{"formula": "Bi1 F1 O5 Te2", "sg": "P2_1, monoclinic", "xc": "r²SCAN+D4", "magnetic moment [μB/formula unit]": 0.00}
{"formula": "Cu1 Hf4 S8", "sg": "F-43m, cubic", "xc": "r²SCAN+rVV10", "magnetic moment [μB/formula unit]": 0.00}
{"formula": "Cl4 P4 Sn5 Zn2", "sg": "P2/m, monoclinic", "xc": "r2SCAN meta-GGA", "magnetic moment [μB/formula unit]": 0.00}
{"formula": "C2 Cs9 I7 N2", "sg": "P2/m, monoclinic", "xc": "r2SCAN meta-GGA", "magnetic moment [μB/formula unit]": 0.00}
{"formula": "Fe8 Hf1 Ta1 Zr2", "sg": "P3m1, trigonal", "xc": "DFT (PBEsol)", "remark": "another spin order may be lower", "magnetic moment [μB/formula unit]": 10.23}
{"formula": "rock-salt thorium monophosphide", "xc": "r2SCAN meta-GGA", "magnetic moment [μB/formula unit]": 0.00}
{"formula": "S1 Se1 Ta5", "sg": "I4mm, tetragonal", "xc": "r²SCAN+rVV10", "magnetic moment [μB/formula unit]": 0.00}
{"formula": "Mn1 Ni2 Sc2 Sn1", "sg": "P-3m1, trigonal", "xc": "PBEsol+SOC", "remark": "another spin order may be lower", "magnetic moment [μB/formula unit]": 3.77}
{"formula": "TiNbMn2", "sg": "P4/mmm", "xc": "r2SCAN meta-GGA", "magnetic moment [μB/formula unit]": 0.60}
{"formula": "F6 Li3 Tl1", "sg": "R3, rhombohedral", "xc": "r2SCAN meta-GGA", "magnetic moment [μB/formula unit]": 0.00}
{"formula": "cubic MnZrF6", "sg": "Fm-3m", "xc": "DD-r²SCANH", "remark": "other calculations of this phase find no net moment", "magnetic moment [μB/formula unit]": 5.00}
{"formula": "Co1 Ni2 Si4 V2", "sg": "P3m1, trigonal", "xc": "SCAN", "remark": "another spin order may be lower", "magnetic moment [μB/formula unit]": 1.45}
{"formula": "Ni2V4O9", "sg": "Cc", "xc": "r²SCAN+U+rVV10", "remark": "the magnetic order is undecided", "magnetic moment [μB/formula unit]": 2.00}
{"formula": "tetragonal hafnium(II) hydride", "xc": "rev-vdW-DF2", "magnetic moment [μB/formula unit]": 0.00}
{"formula": "Ni1 Si3", "sg": "P-3m1, trigonal", "xc": "r2SCAN meta-GGA", "magnetic moment [μB/formula unit]": 0.00}
{"formula": "Au1 In1 Mn1 Pd1", "sg": "F-43m, cubic", "xc": "r2SCAN meta-GGA", "magnetic moment [μB/formula unit]": 4.4}
{"formula": "Ge1 Ni2 Sr1", "sg": "P6_3/mmc, hexagonal", "xc": "r2SCAN meta-GGA", "magnetic moment [μB/formula unit]": 0.00}
{"formula": "Rb4Ba3Bi(CO3)4SeF3", "sg": "Pmm2", "xc": "rev-vdW-DF2", "magnetic moment [μB/formula unit]": 0.00}
{"formula": "TbNiAl2", "sg": "Cmcm", "xc": "DFT (PBEsol)", "remark": "other calculations of this phase find no net moment", "magnetic moment [μB/formula unit]": 6.19}
{"formula": "Al3 Mn2 Ru1", "sg": "P4/mmm, tetragonal", "xc": "DFT (PBEsol)", "remark": "another spin order may be lower", "magnetic moment [μB/formula unit]": 4.08}
{"formula": "BiAuO2", "sg": "P21/m", "xc": "r2SCAN meta-GGA", "magnetic moment [μB/formula unit]": 0.00}
{"formula": "PdTeBrCl", "sg": "P-1", "xc": "rev-vdW-DF2", "magnetic moment [μB/formula unit]": 0.00}
{"formula": "Sc5 Sn3", "sg": "P6_3/mcm, hexagonal", "xc": "r2SCAN meta-GGA", "magnetic moment [μB/formula unit]": 0.00}
{"formula": "Ru1 Ti3", "sg": "Fm-3m, cubic", "xc": "TPSS", "remark": "other calculations of this phase find no net moment", "magnetic moment [μB/formula unit]": 2.66}
{"formula": "Cu1 K1 Mn1 Se3", "sg": "P2_1/m, monoclinic", "xc": "r2SCAN meta-GGA", "magnetic moment [μB/formula unit]": 3.15}
{"formula": "Br1 Cl1 I2 Li4", "sg": "I-4, tetragonal", "xc": "r²SCAN+rVV10", "magnetic moment [μB/formula unit]": 0.00}
{"formula": "α-MnS", "sg": "Fm-3m", "xc": "RPBE", "remark": "in its own antiferromagnetic order", "magnetic moment [μB/formula unit]": 0.00}
{"formula": "Ir3 Ni2", "sg": "R-3m, rhombohedral", "xc": "DFT (PBEsol)", "remark": "doubtful: two programs disagree under PBEsol", "magnetic moment [μB/formula unit]": 0.44}
{"formula": "Ra16Lu8Ta7NbO48", "sg": "Fm-3m", "xc": "PBE0", "magnetic moment [μB/formula unit]": 0.00}
{"formula": "Ba2PaP3", "sg": "C2/m", "xc": "r2SCAN meta-GGA", "magnetic moment [μB/formula unit]": 0.00}
{"formula": "Bi2 Cl1 Te1", "sg": "R-3m, rhombohedral", "xc": "r²SCAN+rVV10", "magnetic moment [μB/formula unit]": 0.00}
{"formula": "Li4TlCrO4", "sg": "Fmm2", "xc": "r2SCAN meta-GGA", "remark": "another spin order may be lower", "magnetic moment [μB/formula unit]": 3.0}